Computed values

Compound, Theory, Remark, Result
Mo₂C (111)/TiC (100) junction, r2SCAN+rVV10, -, work of separation (WoS) 3.61 J/m2; shortest interatomic distance across the interface 1.98 Å; junction contact potential -0.376 eV
NaTmS₂ (10-14)/SrTiO₃ (100) junction, r2SCAN+rVV10, -, work of separation (WoS) 1.75 J/m2; shortest interatomic distance across the interface 2.38 Å; dipole-induced potential shift at the interface 0.421 eV
ZnF₂ (100)/cubic La₂O₃ (110) junction, r2SCAN+rVV10, -, work of separation (WoS) 1.33 J/m2; shortest interatomic distance across the interface 1.88 Å; dipole-induced potential shift at the interface 2.21 eV
F-43m CuCl(110) on Ia-3 Dy2O3(110), r2SCAN+rVV10, -, work of separation (WoS) 1.18 J/m2; shortest interatomic distance across the interface 1.85 Å; dipole-induced potential shift at the interface 2.69 eV
Hf₃Ge₂ (100)/HfB₂ (11-20) junction, r2SCAN+rVV10, -, work of separation (WoS) 3.65 J/m2; shortest interatomic distance across the interface 2.23 Å; junction contact potential -1.06 eV
Aem2 Ta3S2(010) on Pnma GeSe(001), r2SCAN+rVV10, this method failed a lab check: work of separation, work of separation (WoS) 0.292 J/m2
PdAs₂ (100)/SnF₄ (001) junction, r2SCAN+rVV10, this method failed a lab check: work of separation, work of separation (WoS) 0.38 J/m2
Na (100)/In (001) junction, r2SCAN+rVV10, -, work of separation (WoS) 0.931 J/m2; shortest interatomic distance across the interface 3.17 Å; junction contact potential -1.40 eV
Ta₂N (10-10)/ZrSe₃ (001) junction, r2SCAN+rVV10, this method failed a lab check: work of separation, work of separation (WoS) 2.11 J/m2
MgAs₄ (100)/Gd₂O₃ (110) junction, r2SCAN+rVV10, -, work of separation (WoS) 0.93 J/m2; shortest interatomic distance across the interface 1.84 Å; dipole-induced potential shift at the interface 1.43 eV
Fm-3m TiN(100) on F-43m AlP(110), r2SCAN+rVV10, this method failed a lab check: work of separation, work of separation (WoS) 0.738 J/m2
Bi₂MgO₆ (100)/SnO₂ (100) junction, r2SCAN+rVV10, -, work of separation (WoS) 2.95 J/m2; shortest interatomic distance across the interface 2.03 Å; dipole-induced potential shift at the interface -0.358 eV
"Nb₃Te (110)/Cu (110) junction, fit 4", r2SCAN+rVV10, -, work of separation (WoS) 4.27 J/m2; shortest interatomic distance across the interface 2.59 Å; junction contact potential -0.862 eV
Pb₂ZrTiO₆ (100) [perovskite (110)]/Si₃Ge (210) [diamond structure (310)] junction, r2SCAN+rVV10, -, work of separation (WoS) 1.95 J/m2; shortest interatomic distance across the interface 1.68 Å
bcc W (100)/CaSe (100) junction, r2SCAN+rVV10, this method failed a lab check: work of separation, work of separation (WoS) 1.36 J/m2
SrGa₄ (101)/MnBi (10-10) junction, r2SCAN+rVV10, -, work of separation (WoS) 1.39 J/m2; shortest interatomic distance across the interface 2.69 Å; junction contact potential -0.16 eV
Co₂MnSi (110)/ScAl₃ (110) junction, r2SCAN+rVV10, -, work of separation (WoS) 3.58 J/m2; shortest interatomic distance across the interface 2.35 Å; junction contact potential 0.62 eV
Sb (0001)/PbF₂ (110) interface, r2SCAN+rVV10, this method failed a lab check: a work of adhesion's change between two substrates, interfacial cleavage energy 0.21 J/m2; work of adhesion Wad (at most 2γ_metal) 0.21 J/m2
cubic CdS (110)/CaPtO₃ (110) junction, r2SCAN+rVV10, -, work of separation (WoS) 1.12 J/m2; shortest interatomic distance across the interface 2.13 Å; dipole-induced potential shift at the interface -0.427 eV
Ir (111)/MgO (001) interface, r2SCAN+rVV10, this method failed a lab check: a work of adhesion's change between two substrates, interfacial cleavage energy 0.87 J/m2; work of adhesion Wad (at most 2γ_metal) 0.87 J/m2; wetting angle θ 135 degrees
I41/a BaWO4(001) on I4/mmm Sr2TiO4(001), r2SCAN+rVV10, -, work of separation (WoS) 0.911 J/m2; shortest interatomic distance across the interface 2.49 Å; dipole-induced potential shift at the interface 1.47 eV
LiC (011)/rhombohedral Ga₂O₃ (01-12) junction, r2SCAN+rVV10, -, work of separation (WoS) 1.69 J/m2; shortest interatomic distance across the interface 1.83 Å; dipole-induced potential shift at the interface -1.71 eV
CoSi (111)/MgAl₂Se₄ (0001) junction, r2SCAN+rVV10, this method failed a lab check: work of separation, work of separation (WoS) 0.785 J/m2
SnSe (010) [Cmcm]/SrHfO₃ (010) junction, r2SCAN+rVV10, -, work of separation (WoS) 0.959 J/m2; shortest interatomic distance across the interface 2.69 Å; dipole-induced potential shift at the interface 0.421 eV